First-principles data

| Crystal | Symmetry | Case | Theory | Remark | Result |
|---|---|---|---|---|---|
| rhombohedral Li2Pb2Te3 | R-3m, No. 166 | - | HSE06+D3 | - | calculated bandgap energy 1.6 eV |
| orthorhombic Fe6Co5Ir | Immm, No. 71 | - | r2SCAN | - | electronic DOS at the Fermi energy 0.42 per eV per atom |
| tetragonal KSn2I5 | I4/mcm, No. 140 | - | r²SCAN+rVV10 | - | n(K 3p) per atom summed over filled states 6.0; DOS-weighted average of E − E_VBM over occupied K 3p states -13.19 eV; n(Sn 5s) per atom summed over filled states 1.9; DOS-weighted average of E − E_VBM over occupied Sn 5s states -5.34 eV; n(Sn 5p) per atom summed over filled states 1.7; n(I 5p) per atom summed over filled states 5.3 |
| TiV3O9 | Cc | - | r²SCAN+U | - | bulk modulus B 41 GPa |
| monoclinic Ag3Au3In | Cm, No. 8 | - | r2SCAN | - | ρ 13.52 g cm⁻³; density of states at the Fermi level 0.278 per eV per atom |
| CaPdGa | Pnma | - | r2SCAN | - | ε1 at 633 nm -9.3; imaginary dielectric function ε2(633 nm) 12 |
| tetragonal Cd2SnSiP4 | I-4, No. 82 | - | r2SCAN | - | wavenumber ν̃ of the most intense IR line 456 cm⁻¹; IIR of the strongest band 1088 km/mol; ΣI_IR 3008 km/mol; highest polar LO phonon frequency 473 cm⁻¹ |
| monoclinic Mg3In4Ga | C2/m, No. 12 | - | r2SCAN | - | In 5s projected DOS at the Fermi level (states/eV per In atom) 0.11; In 5p projected DOS at the Fermi level (states/eV per In atom) 0.41; Ga 4s projected DOS at the Fermi level (states/eV per Ga atom) 0.11; Ga 4p projected DOS at the Fermi level (states/eV per Ga atom) 0.36 |
| tetragonal Cu2GaBS4 | I-4, No. 82 | Mg-for-Cu substitution, site 2c at 0 0.5 0.25, in the growth that favours it most | r²SCAN with HSE06 band edges | - | formation energy (charge +1, Fermi level at VBM) 0.02 eV; formation energy (charge -1, Fermi level at VBM) 4.71 eV |
| TlCeMo2O8 | P-3m1 | - | r²SCAN+U | - | me* (∥ ab) 1.4 mₑ; electron mass parallel to the c-axis 17 mₑ |
| amorphous O75W25 | - | Ti-for-W substitution, mean over sites | HSE06 | this method failed its lab check; a learned potential made the glass | (0/-) defect level above the top of the valence band 2.21 eV; (0/-) defect level below the bottom of the conduction band 1.56 eV; (-/2-) defect level above the top of the valence band 1.19 eV; (-/2-) defect level below the bottom of the conduction band 2.58 eV; (0/2-) defect level above the top of the valence band 1.70 eV; (0/2-) defect level below the bottom of the conduction band 2.07 eV |
| LiBa2CuAs2 | P-6m2 | - | r²SCAN+rVV10 | - | me* (∥ ab) 0.50 mₑ; electron mass parallel to the c-axis 1.5 mₑ |